Simulation summary

## TbGa in Cmcm, No. 63, (110) surface, Tb termination above Ga
DFT-r2SCAN results
outer atoms move out from slab middle (Tb): -0.33 Å

## Li2NbF6 in P-31m, (10-11) surface, ending in F over F and Li
DFT-r2SCAN results
outer atoms move out from slab middle (F): 0.01 Å

## MnCoAl2 in P4/mmm, (100) surface, ending in half a plane of Al over MnCo
DFT-r2SCAN results
outer atoms move out from slab middle (Al): -0.02 Å

## CaPtGa in Pnma, No. 62, (100) surface, Ca termination above Ga
DFT-r2SCAN results
outer atoms move out from slab middle (Ca): -0.14 Å

## ordered In0.75Al0.25As in P-43m, No. 215, (100) surface, a half layer of In termination above 2 As
r²SCAN+rVV10 results
outer atoms move out from slab middle (In): -1.20 Å

## umangite (Cu3Se2), (100) surface, a half layer of Cu termination above Cu and Se
DFT-r2SCAN results
outer atoms move out from slab middle (Cu): -1.38 Å

## ZnTiN2 in I-42d, No. 122, (101) surface, a half layer of N termination above Zn
DFT-r2SCAN results
outer atoms move out from slab middle (N): -0.12 Å

## CsSmZnTe3 in Cmcm, No. 63, (001) surface, a half layer of CsZnTe termination above Te
r²SCAN+rVV10 results
outer atoms move out from slab middle (Zn): -0.41 Å
outer atoms move out from slab middle (Cs): -0.48 Å
outer atoms move out from slab middle (Te): 0.22 Å

## TiPd2 in I4/mmm, (101) surface, ending in Pd over Ti
DFT-r2SCAN results
outer atoms move out from slab middle (Pd): -0.04 Å

## CaIn2P2 in P6_3/mmc, No. 194, (10-10) surface, In (out of InP) termination above P (out of InP) and Ca
DFT-r2SCAN results
outer atoms move out from slab middle (In): -0.54 Å

## PtIn6Ga2O8 in Fm-3m, No. 225, (110) surface, a half layer of In termination above 2 O
DFT-r2SCAN results
outer atoms move out from slab middle (In): -0.26 Å

## CaCuAs in P63/mmc, (0001) surface, ending in half a plane of Ca over CuAs
DFT-r2SCAN results
remark: The ionisation energy lies outside the usual range, so it may be wrong
outer atoms move out from slab middle (Ca): -0.37 Å

## C14H30CoN2O16 in P-1, No. 2, (100) surface, O termination above O and CH4O
r²SCAN+U+rVV10 results
outer atoms move out from slab middle (O): -0.19 Å

## ordered Ge0.0625Si0.9375 in P-1, No. 2, (21-1) surface, GeSi15 termination above GeSi15
DFT-r2SCAN results
outer atoms move out from slab middle (Ge): 0.49 Å

## CaMg2Ni9 in R-3m, No. 166, (01-12) surface, 3 Ni termination above Mg
DFT-r2SCAN results
outer atoms move out from slab middle (Ni): -0.09 Å

## Yb2GeSe4 in P2_1/m, No. 11, (20-1) surface, Yb termination above 4 Se
r²SCAN+rVV10 results
outer atoms move out from slab middle (Yb): -0.93 Å

## VTe2 in C2/m, No. 12, (001) surface, Te termination above V
r²SCAN+rVV10 results
outer atoms move out from slab middle (Te): 0.09 Å

## Zr10Si7 in P-31m, (10-11) surface, ending in Zr over Si
DFT-r2SCAN results
outer atoms move out from slab middle (Zr): -0.26 Å

## HfNi2Si2 in I4/mmm, (101) surface, ending in half a plane of Hf over Ni
DFT-r2SCAN results
outer atoms move out from slab middle (Hf): -0.40 Å

## Cr5B3 in I4/mcm, (101) surface, ending in half a plane of B over Cr, B and Cr
DFT-r2SCAN results
outer atoms move out from slab middle (B): -0.31 Å

## C20H28N8Na2NiO6 in P-1, No. 2, (001) surface, N (out of CN) termination above a half layer of H, C (out of CN), a half layer of H, C, N (out of CN), a half layer of H, H, C, N, C (out of CN) and H
r²SCAN+rVV10 results
outer atoms move out from slab middle (N): -2.71 Å

## AgFe(SO4)2 in C2/m, (001) surface, ending in half a plane of Ag over O
r²SCAN+U results
outer atoms move out from slab middle (Ag): -0.25 Å

## CoBi3 in P2_1/c, No. 14, (001) surface, Bi termination above Bi and CoBi
r²SCAN+rVV10 results
outer atoms move out from slab middle (Bi): -0.13 Å

## FeCo6Al5 in Cmmm, No. 65, (021) surface, a half layer of Al termination above Co, Al, Co, Al, Co and Fe
DFT-r2SCAN results
outer atoms move out from slab middle (Al): -0.14 Å

## 4H-Ge in P6_3/mmc, No. 194, (0001) surface, Ge termination above Ge, pattern: 1 of 2 that end so
DFT-r2SCAN results
outer atoms move out from slab middle (Ge): -0.03 Å

## Zr3TiO in Pm-3m, No. 221, (111) surface, a half layer of O termination above Zr3Ti
DFT-r2SCAN results
outer atoms move out from slab middle (O): -0.28 Å

## Y3Ag3Ga8 in Immm, No. 71, (100) surface, Y3Ag3Ga8 termination above Y3Ag3Ga8
DFT-r2SCAN results
outer atoms move out from slab middle (Ga): 0.19 Å
outer atoms move out from slab middle (Ag): -0.05 Å

## Zr3Co in Cmcm, (010) surface, ending in Zr over 2 Zr
DFT-r2SCAN results
outer atoms move out from slab middle (Zr): -0.26 Å

## Ba2MnScS5 in Cmc21, (010) surface, ending in S over S and Mn
r²SCAN+rVV10 results
outer atoms move out from slab middle (S): 0.02 Å

## TiNbSbO6 in P-1, No. 2, (001) surface, a half layer of Sb termination above 2 O
DFT-r2SCAN results
outer atoms move out from slab middle (Sb): -0.70 Å

## EuCuTeF in P4/nmm, No. 129, (101) surface, Te termination above CuF
DFT-r2SCAN results
outer atoms move out from slab middle (Te): 0.14 Å

## MnIn2Zr2S6 in C2/m, (001) surface, ending in half a plane of In over 3 S
DFT-r2SCAN results
outer atoms move out from slab middle (In): -0.39 Å